Calculated properties

Formula & Space group & Theory & Result \\
\hline
Ti8CN & Fm-3m & r²SCAN & unit cell volume (40 atoms) 588.4 Å³ \\
barium lanthanum sulfide (Ba2LaS3) & P-3m1 & HSE06 & cell volume (6 atoms) 178.2 Å³ \\
NaBO2 & R-3c & RPBE & unit cell volume (hexagonal axes, 72 atoms) 880.6 Å³ \\
copper nickel zinc silicide (CuNiZn2Si) & P2/m & MACE-MPA-0 (machine-learned potential) & unit-cell volume (Z = 2) 138.5 Å³ \\
thorium zirconium oxide (ThZrO4) & Fd-3m & r²SCAN & cell volume V (96 atoms) 1231 Å³; volume per atom 12.82 Å³ \\
GeSe & F-43m & LDA & volume of the conventional unit cell (8 atoms) 241.8 Å³ \\
rubidium chloride (RbCl3) & R-3m & PBEsol & volume of the conventional unit cell (hexagonal axes, 12 atoms) 510.7 Å³ \\
Hf2SnS3Se3 & P3m1 & r²SCAN+rVV10 & unit cell volume 215.5 Å³; number of atoms in the cell 9 \\
Nb2NiSe6 & C2/m & r²SCAN+rVV10 & unit cell volume 391.9 Å³; number of formula units Z 2; volume per atom 21.77 Å³ \\
ordered Cd0.75Zn0.25S0.5Te0.5 & Pm & Stillinger-Weber (force field) & volume of the unit cell (8 atoms) 220.4 Å³ \\
anti-CdI2-type Ti2O & - & PBEsol & cell volume 35.67 Å³; number of atoms in the cell 3 \\
intermetallic Ta3Nb & Pm-3n & r²SCAN & unit-cell volume 148.2 Å³; number of formula units Z 2; volume per atom 18.52 Å³ \\